Calculated properties

We ran r2SCAN on tetragonal Cu4 La5 Mg1 (P4/mmm) and found that its unit-cell volume (10 atoms) is 257.1 Å³.
We ran SevenNet-l3i5 (machine-learned potential) on V4Cr3 (Cm) and found that its cell volume V (Z = 2) is 174.8 Å³ and its volume per atom is 12.49 Å³.
We ran r2SCAN on orthorhombic B1 Mg2 O5 Sc1 (Pbam) and found that its unit cell volume (Z = 4) is 360.0 Å³.
We ran SevenNet-0 (machine-learned potential) on triclinic As3 Cd2 P1 Pb1 Sn1 (P1) and found that its volume of the unit cell (Z = 1) is 237.7 Å³.
We ran LDA on hexagonal Co2 In3 Nb3 (P-62m) (remark: doubtful) and found that its conventional cell volume is 130.3 Å³, its number of formula units Z is 1 and its volume per atom is 16.29 Å³.
When monoclinic B3 Ga1 In1 N5 (Cm) is calculated with PBEsol, the volume of the unit cell (Z = 2) is 166.5 Å³.
When rhombohedral Ho4 S2 Se1 (R-3m) is calculated with r2SCAN, the volume of the conventional unit cell (hexagonal axes) is 491.8 Å³ and the number of formula units Z is 3.
We ran SevenNet-0 (machine-learned potential) on Ge2SnSiO8 (Pmmm) and found that its unit cell volume (12 atoms) is 120.8 Å³.
We ran r2SCAN on rhombohedral Hf3 Na4 Pu1 S8 (R-3m) and found that its unit cell volume (hexagonal axes) is 977.3 Å³ and its number of formula units Z is 3.
We ran PBEsol on tetragonal Ca2 O6 Ti1 Zr1 (P4/mmm) and found that its volume of the conventional unit cell is 125.1 Å³, its number of atoms in the cell is 10 and its volume per atom is 12.51 Å³.
When cubic Al1 F6 Na3 (Fm-3m) is calculated with r2SCAN+rVV10, the conventional cell volume is 479.6 Å³ and the number of formula units Z is 4.
When Ag2HgAsP (Cmc21) is calculated with r2SCAN, the unit-cell volume is 471.0 Å³ and the number of formula units Z is 4.
When orthorhombic Pd1 Sc2 Zn3 (Fmmm) is calculated with r2SCAN, the cell volume V (Z = 8) is 814.1 Å³.
We ran MACE-MPA-0 (machine-learned potential) on rhombohedral Pb1 S2 Sn1 (R3m) and found that its volume of the conventional unit cell (hexagonal axes, Z = 3) is 426.3 Å³.
When orthorhombic As1 In7 P6 (Imm2) is calculated with PBE, the volume of the unit cell (28 atoms) is 750.8 Å³ and the volume per atom is 26.82 Å³.
When tetragonal La3 Li4 O8 Sb1 (I4mm) is calculated with SevenNet-0 (machine-learned potential), the volume of the conventional unit cell (32 atoms) is 457.8 Å³.